DFT results

| Formula | Space group | Functional | Calculated Eg (direct) [eV] | Calculated Eg^SOC [eV] | Calculated Eg^dir (with SOC) [eV] |
|---|---|---|---|---|---|
| Cs3La2AcS6 | C2/m | HSE06 | 3.49 | 3.34 | 3.44 |